With DFT-r2SCAN, we obtain for orthorhombic IrNi5 (Cmmm) a magnetization M of 0.76 μB/atom.
With DFT-r2SCAN, we obtain for cubic ScMgPdAu (F-43m) a Fermi-level DOS including spin-orbit effects of 0.49 per eV per atom.